First-principles data

Sr3Y4S8 (strontium yttrium sulfide) in C2/m, #12 / r2SCAN+rVV10 / wavelength of the reflectance dip 670 nm / R_min at the reflectivity dip 4 %